Computed values

| crystal | space group | case | method | remark | result | measured |
|---|---|---|---|---|---|---|
| Zn3(BO3)2 | P-1 | holes | HSE06 + SOC | - | Seebeck coefficient (1e+18 cm⁻³ doping, 600 K) 744 μV/K; Seebeck coefficient (1e+19 cm⁻³ doping, 600 K) 545 μV/K; Seebeck coefficient (1e+20 cm⁻³ doping, 600 K) 347 μV/K; Seebeck coefficient (1e+21 cm⁻³ doping, 600 K) 148 μV/K | - |
| C$_{3}$BrN | P2$_{1}$/m, monoclinic | - | PET-MAD-S 1.6+D3(BJ) (machine-learned potential) | - | volume per atom 19.0 Å³/atom | - |
| Sr$_{2}$Pd$_{2}$Si | Fdd2, orthorhombic | - | r²SCAN | - | reflectance at 450 nm 43 %; reflectance at 550 nm 52 %; reflectance at 633 nm 56 %; reflectance at 650 nm 57 % | - |
| BaCaSn$_{3}$ | Cmce, orthorhombic | (001)-oriented surface, terminated by a half-occupied layer of Ba, with BaSn beneath | r²SCAN | - | work function φ 2.08 eV | - |
| Mg$_{4}$AgSn | C2/c, monoclinic | - | r²SCAN | - | volume per atom 22.1 Å³/atom | - |
| Cu2FeGeS4 | I-4 | - | r²SCAN | - | ab-plane hole mass 2.6 mₑ; m$_{h}$* (∥ c) 1.9 mₑ | - |
| P63/mmc AuSn(0001) on P6/mmm YGa2(0001), fit 3 | - | - | r2SCAN+rVV10 | - | work of separation (WoS) 3.71 J/m²; minimum interfacial distance 2.94 angstrom; Φ(AuSn) − Φ(YGa$_{2}$) 0.971 eV | - |
| C$_{7}$H$_{4}$O$_{2}$SZn | C2/c, monoclinic | - | r2SCAN+rVV10 | - | single-crystal elastic constant C46 -1.2 GPa | - |
| Cu2IrGa | P4/mmm | - | HSE | - | volume per atom 13.0 Å³/atom | - |
| NaRhBi | P4/nmm, tetragonal | - | r²SCAN | - | wavelength of the reflectance dip 480 nm; reflectivity at the dip 36 % | - |
| SnO | Pmn2$_{1}$, orthorhombic | Sn interstitial | HSE | further charges may be stable | E(2+/+) - E$_{VBM}$ 1.13 eV; E$_{CBM}$ - E(2+/+) 0.95 eV; E(+/0) - E$_{VBM}$ 1.41 eV; E$_{CBM}$ - E(+/0) 0.67 eV | - |
| calcite-type MnCO3 | - | - | revTPSS | - | ΔH$_{f}$ -1.41 eV atom⁻¹ | formation enthalpy -894.1 kJ/mol (hexagonal) |
| BaTa$_{2}$S$_{6}$ | P$\bar{3}$1m, trigonal | - | HSE | - | calculated band gap 2.36 eV | - |
| Cu$_{2}$ZnZrS$_{2}$Te$_{2}$ | Fmm2, orthorhombic | pressure: 4 GPa | r2SCAN+SOC | - | calculated smallest direct gap 1.109 eV | - |
| NaAg$_{2}$Cl$_{5}$ | Cmcm, orthorhombic | - | HSE | - | calculated smallest direct band-gap energy E$_{g}$,dir 1.44 eV | - |
| Ba$_{2}$Pt$_{2}$Au | C2/c, monoclinic | - | r²SCAN | - | calculated band gap 0.00 eV | - |
| ScPtAl | Pnma, orthorhombic | - | r²SCAN | - | volume per atom 17.5 Å³/atom | - |
| CsRb$_{2}$AsF$_{6}$ | P2$_{1}$/c, monoclinic | - | r2SCAN + SOC | - | energy separation of the spin-split valence bands 0.00 meV; linear-in-k valence-band spin-splitting parameter 0.00 eV Å; CB spin splitting 0.00 meV; conduction-band spin-splitting constant α 0.00 eV Å | - |
| LaPd$_{2}$Cu | Pnma, orthorhombic | - | r²SCAN | - | minimum Pd–Cu interatomic distance 2.57 angstrom; minimum La–Cu interatomic distance 2.90 angstrom | - |
| AgPd$_{2}$F$_{6}$ | P4$_{2}$/mnm, tetragonal | - | r²SCAN | - | EFG tensor eigenvalue V$_{zz}$ for Ag 1.20 ×10²¹ V/m²; η of the EFG at Ag 0.27 | - |
| MgCN$_{2}$ | R$\bar{3}$m, rhombohedral | pressure: 8 GPa | GGA-PBEsol | - | m$_{e}$* 0.96 mₑ | - |
| Cs$_{3}$(B$_{12}$H$_{12}$)Cl | R$\bar{3}$m, rhombohedral | (10$\bar{1}$1)-oriented surface, terminated by a half-occupied layer of Cs$_{2}$Cl, with H beneath, from the bulk band edges | r²SCAN | - | surface IP 5.81 eV | - |
| YOBr/HfSeS van der Waals heterostructure | - | - | r2SCAN+rVV10 with HSE06 band edges | this method failed a lab check: barrier for holes | valence band offset ΔE$_{v}$ (positive if lower in YOBr) 1.88 eV | - |
| BaCaSn | P6$_{3}$mc, hexagonal | - | r2SCAN shifted to the HSE06 gap | - | n(0) 4.04; ε$_{inf}$ 16.3; refractive index n (λ = 589 nm) 3.73; long-wavelength birefringence 0.073; 589 nm birefringence 0.973; E$_{onset}$ (direct absorption, α = 1/μm) 0.75 eV | - |